Within PBE+D3(BJ), Al6N5P (space group P-6m2) is found to have a mean atomic volume of 16.5 Å3/atom.